When orthorhombic AlRh6Ti5 (121) [Immm] is calculated with DFT-LDA, the surface energy γ is 2.4 J/m2.

When the (110) surface of Na4UO5 [I4/m] (ending in Na over O) is calculated with r²SCAN, the surface energy γ is 0.5 J/m2.

When K2NiF4-type RuSr2O4 (001) is calculated with r²SCAN, the surface energy γ is 0.8 J/m2.

We ran r²SCAN on C15 W2Hf (110) [Fd-3m] and found that its surface energy γ is 3.3 J/m2.

We ran r²SCAN on tetragonal RhMnGe4 (102) [I4/mcm] and found that its surface energy γ is 0.8 J/m2.

When tetragonal SnPdCoSc (113) [P4/nmm] is calculated with r²SCAN, the surface energy γ is 1.5 J/m2.